* CuAg [No. 164]: DFT (LDA) density of states within about 0.2 eV of the Fermi energy 0.302 states/eV per atom
* ZrO2 with a Mo3Zn overlayer: DFT (r2SCAN) (remark: a learned potential made the glass) electrode work function (WF) after interface cleavage 4.050 eV, unrelaxed Wad 2.040 J m⁻²
* CeIr3Si2 [No. 191]: DFT (r2SCAN) size of the spin moment per cerium atom with spin-orbit interaction included 0.83 μB
* Pb2HgS2Cl2 [No. 12]: hybrid DFT (HSE06) calculated Eg^dir 3.271 eV
* BiCuOTe [No. 129]: DFT (r2SCAN) (remark: may be too low, without LO-TO splitting) maximum phonon frequency 440 cm^-1
* Y2PtAl6Ge4 [No. 166], point defect As(Ge) (7-fold site), 1 in 16: hybrid DFT (HSE06) (remark: doubtful: it includes the strain energy of another functional's geometry) substitution energy E_sub -0.4 eV
* Pd5Te6 [No. 12]: DFT (r2SCAN) density of states at the Fermi level with spin-orbit coupling 0.61 per eV per atom
* CuInP2Se6 [P-31c]: r²SCAN+rVV10 EFG Vzz (Cu) -1.84 ×10²¹ V/m², quadrupole asymmetry parameter for copper 0.00, unsigned quadrupole coupling constant (QCC) of Cu 9.80 MHz, Cu NQR frequency ν_NQR (highest line) 4.90 MHz, EFG Vzz (In) -1.36 ×10²¹ V/m², quadrupole asymmetry parameter for indium 0.00
* ZnGeSb2 [No. 14], (11-1) facet: r²SCAN+rVV10 (remark: perhaps lowered by a distortion) surface energy 0.5 J m⁻²
* junction between La0.5Bi0.5Sc0.5In0.5O3 and KTaO3 grown on KTaO3(001): a dielectric-dependent hybrid + spin-orbit coupling (remark: this method failed a lab check: barrier for electrons) conduction-band offset (KTaO3 minus La0.5Bi0.5Sc0.5In0.5O3) -1.163 eV
* RhNiAl [P3m1]: DFT (r2SCAN) (remark: doubtful) bulk modulus K 175 GPa
* Sr2TaN3 [No. 15], point defect V(Ta): hybrid DFT (HSE06) double acceptor level (−/2−) above Ev 2.82 eV, double acceptor level (−/2−) below Ec 0.70 eV